Simulation summary

We ran N12 on FePt5 in Cmmm (no spin) and found that its density of states within about 0.4 eV of the Fermi energy is 1.848 states/eV per atom. When CoSn-type NiIn is calculated with r2SCAN, the modulus of rigidity is 59 GPa and the E-modulus is 151 GPa. When tetragonal Hf2ZrP2 in P4/mbm is calculated with r2SCAN, the volume is 17.4 Å^3/atom. When monoclinic YSi2 (yttrium disilicide) in C2/m is calculated with r2SCAN, the modulus of rigidity is 60.7 GPa, the E-modulus is 150 GPa, the Poisson's ratio σ is 0.23, the density is 4.06 g/cc, the bulk modulus is 91.7 GPa and the Ranganathan–Ostoja-Starzewski anisotropy index is 0.53. Experimentally, YSi2 (orthorhombic, Imma) has a density of 4.501 g/cm³ (X-ray). When holes in CaY2S4 in Pnma is calculated with HSE06+SOC, the thermoelectric power at 300 K and a carrier density of 1e+18 cm⁻³ is 505 μV K⁻¹, the thermoelectric power at 300 K and a carrier density of 1e+19 cm⁻³ is 308 μV K⁻¹, the thermoelectric power at 300 K and a carrier density of 1e+20 cm⁻³ is 129 μV K⁻¹ and the thermoelectric power at 300 K and a carrier density of 1e+21 cm⁻³ is 30 μV K⁻¹. We ran an index that was given by hand on HfMn6Ge6 in P6/mmm (gap: HSE06, wavelength: 365, period: 100, width: 30, height: 150) (remark: with an index that was given by hand) and found that its wire-grid polarizer extinction ratio at 365 nm is 32.3 dB, its transmission of the wire grid at 365 nm is 67 %, its n (film, λ = 365 nm) is 2.49 and its k_film(365 nm) is 3.09. We ran r2SCAN+rVV10 on the Zr-terminated SrZrO3(010)/TiN(001) interface and found that its interlayer distance at the interface is 2.11 Å. When Ba6Ge2Br3Cl in C2/m is calculated with r2SCAN+rVV10, the average Bader volume of Ba is 31.6 Å3, the average Bader volume of Ge is 50.7 Å3, the average Bader volume of Br is 43.5 Å3 and the average Bader volume of Cl is 35.4 Å3.